Calculated properties

| Formula | Symmetry | Case | Functional | Remark | Result |
|---|---|---|---|---|---|
| LiMgAlH6 | P321 | - | r2SCAN meta-GGA | - | energy separation between the two highest valence bands 0.00 eV |
| Cu4Ge | I4/m | interstitial C | r2SCAN meta-GGA | - | binding energy E_b of one inserted C atom -2.92 eV; volume change on inserting one C atom 10.5 Å3; net spin moment change of the simulation cell after inserting one carbon atom 0.00 μB |
| beta-As2Te3 | R-3m | electrons | HSE06 with spin–orbit coupling | - | peak thermoelectric power factor per relaxation time at 600 K 68 ×10¹⁰ W/(m K² s); peak thermoelectric power factor per relaxation time at 900 K 130 ×10¹⁰ W/(m K² s) |
| rhombohedral Y4ThN4 | R-3m | - | r2SCAN meta-GGA | - | net magnetization 0.0 μB/atom |
| orthorhombic ScMg5Ga6 | Immm | - | r2SCAN meta-GGA | - | shear modulus of elasticity 31.5 GPa; modulus of elasticity 80.5 GPa; transverse contraction ratio 0.28; crystallographic density D_x 4.41 g/cm^3; bulk modulus of elasticity 59.9 GPa; universal elastic anisotropy (A_U) 0.32 |
| triclinic C16H16N2S4 | P-1 | - | r2SCAN+D3(BJ) | - | volume 11 Å³ per atom |
| tetragonal ZrPd5Ga | P4/mmm | - | r2SCAN+SOC | - | formation energy -0.8 eV atom⁻¹ |
| SrCuAs2 | Cmcm | - | r2SCAN meta-GGA | metallic, and in good metals electrons carry most of the heat | bulk-to-shear modulus ratio 2.33; longitudinal wave velocity 4.30 km s⁻¹; sound velocity v_T (shear mode) 2.25 km s⁻¹; Debye sound velocity v_D 2.51 km s⁻¹; Debye characteristic temperature 270 K; minimum lattice contribution to the thermal conductivity 0.64 W/m-K |
| tetragonal Sr2Pd3ZnSb4 | P-4m2 | - | r2SCAN meta-GGA | - | Zn quadrupolar coupling magnitude 3.50 MHz; highest Zn NQR frequency 1.05 MHz |
| monoclinic Ag6Re2O8TeSe | P21 | - | HSE06 hybrid DFT | - | calculated E_g 2.0 eV |
| hexagonal Sc3Rh2In3 | P-62m | - | r2SCAN meta-GGA | - | Bader partial charge averaged over Sc sites 1.54 e; Bader partial charge averaged over Rh sites -1.61 e; Bader partial charge averaged over In sites -0.46 e |
| orthorhombic Cs3AuPb4 | Pmmn | (010) surface, alternate slab termination | r2SCAN meta-GGA | may be polar | surface energy per unit area 0.3 J m⁻² |
| L12 MnZn3 | - | - | r2SCAN meta-GGA | - | high-frequency edge of the phonon DOS 245 cm^-1; average phonon frequency ⟨ω⟩ 155 cm^-1; Debye temperature from the first moment of the phonon density of states 297 K; largest gap in the vibrational density of states (VDOS) 0 cm^-1; zero-point energy (ZPE) 28.8 meV per atom; specific heat capacity at constant volume c_V (T = 298 K) 0.378 kJ/(kg K) |
| Sr2Ag3Al4Sn | P-4m2 | - | r2SCAN meta-GGA | - | DOS at E_F 0.38 per eV per atom |
| triclinic SrNi2O4 | P-1 | - | r2SCAN+U | - | crystallographic density D_x 5.32 g/cm^3; decomposition energy (negative if stable) 54 meV per atom |
| triclinic Ca2ZrTiSi2O10 | P-1 | H interstitial defect | r2SCAN with HSE06 band edges | further charges may be stable | zero-phonon line energy E_ZPL for capture of a hole by the defect with charge 0 3.78 eV; lattice relaxation energy for hole capture by the 0 charge state 1.03 eV; mean energy of the phonons coupled to hole capture by a centre of charge 0 83 meV; S (Huang–Rhys, lower bound) for h⁺ capture at q = 0 12.3; classical energy barrier for hole capture by multiphonon emission at charge 0 1.85 eV; peak emission energy E_em for hole capture at charge 0 (if radiative) 2.75 eV |
| rhombohedral Ca3Pt8Ge | R3m | - | r2SCAN meta-GGA | - | resistivity × MFP, worst axis 16.9 ×10⁻¹⁶ Ω m² |
| CaPtTeO6 | P312 | electrons | HSE06 with spin–orbit coupling | - | peak thermoelectric power factor per relaxation time at 300 K 11 ×10¹⁰ W/(m K² s); peak thermoelectric power factor per relaxation time at 600 K 27 ×10¹⁰ W/(m K² s); peak thermoelectric power factor per relaxation time at 900 K 33 ×10¹⁰ W/(m K² s) |
| monoclinic Ag8Zn3Al2 | C2/m | - | r2SCAN meta-GGA | - | CIE L* 86; redness (a*) 1; color parameter b* 2; CIE 1976 a,b chroma 2 |
| Ge5SSe4 | I4/mmm | - | MACE-MPA-0 (machine-learned potential) | - | formation energy -0.2 eV atom⁻¹ |
| monoclinic gadolinium molybdate | - | at a temperature of 300 K | r2SCAN meta-GGA | - | frequency at 50% cumulative lattice thermal conductivity for 100 nm grains 69 cm^-1; frequency at 90% cumulative lattice thermal conductivity for 100 nm grains 454 cm^-1 |
| ordered Hf0.5Zr0.5O2 | Pc | complex formed by Ti at the Hf position and La at the Zr position, ordered arrangement of the alloy atoms | HSE06 hybrid DFT | the host may rearrange around La_Zr–Ti_Hf(+1) | (+/0) donor level above the valence band 0.61 eV; (+/0) donor level below the conduction band 4.98 eV |
| hexagonal Zr3N | P6322 | - | r2SCAN meta-GGA | - | lowest ω_opt(Γ) (< 0 if imaginary) 102.8 cm^-1 |
| rhombohedral Fe4Rh | R-3m | - | r2SCAN meta-GGA | - | crystallographic density D_x 8.71 g/cm^3 |
| Li2PbGeS4 | I-42m | - | BLYP | - | formation energy -0.9 eV atom⁻¹ |
| 6H-perovskite Ba3InRu2O9 | - | - | r2SCAN meta-GGA | - | net magnetization 0.0 μB/atom |
| HfTaGa | Fmmm | - | r2SCAN meta-GGA | - | Im ε_inter at ħω = 3 eV 16; Im ε_inter at ħω = 5 eV 8.2 |
| monoclinic AgZnInSe3 | Cm | Sn at the In position | r2SCAN+rVV10 with HSE06 band edges | - | number of unpaired spins in charge state +1 0.00; number of unpaired spins in charge state 0 1 |
| La8Rh5Au | I-4 | - | r2SCAN meta-GGA | - | average Bader volume per La atom 23.7 Å3; average Bader volume per Rh atom 30.1 Å3; average Bader volume per Au atom 32.4 Å3 |
| orthorhombic Hf3Ti2Al | Cmmm | - | r2SCAN meta-GGA | - | PDOS(E_F) of hafnium 5d orbitals per eV per atom of Hf 0.74; PDOS(E_F) of titanium 3d orbitals per eV per atom of Ti 0.82; PDOS(E_F) of aluminum 3p orbitals per eV per atom of Al 0.32 |
| monoclinic BaP4O11 | P21/c | - | r2SCAN meta-GGA | - | calculated E_g 6.1 eV |
| hexagonal Zr3Cu4Ge2 | P-62m | neutral Ge-site vacancy, Ge-rich regime | r2SCAN meta-GGA | - | formation energy before relaxation 3.53 eV; change in net magnetic moment 0.0 μB |